Formula & Space group & Case & Method & net magnetic moment μ [μB/atom] \\
\hline
Y2O2(CN2) & P-3m1 & - & r2SCAN & 0.0 \\
Rb2LiCoF6 (rubidium lithium cobalt fluoride) & Immm & - & r2SCAN+U & 0.0 \\
Co8N (cobalt nitride) & Fm-3m & (111) surface plane, 16.4 Å film & PBEsol & 1.2 \\
La4SnCBi & Cmcm & - & r2SCAN & 0.1 \\
InPb2Bi intermetallic & P4/mmm & - & r2SCAN+rVV10 & 0.0 \\
SrLa3Sb3 & P213 & - & r2SCAN+rVV10 & 0.3 \\
MgThO3 (magnesium thorium oxide) & Pnma & - & r2SCAN & 0.0 \\
Rb2Sc2PaSe6 (rubidium scandium protactinium selenide) & C2/m & - & r2SCAN+rVV10 & 0.1 \\